DFT results

formula & symmetry & functional & ratio of absorption cross-section to particle volume for a small sphere suspended in water at wavelengths of 400 to 700 nm [μm²/μm³] & ratio of absorption cross-section to particle volume for a small sphere suspended in water at wavelengths of 700 to 1350 nm [μm²/μm³] \\
\hline
CaLaBi & #139 & r²SCAN+rVV10 & 11 & 7.4 \\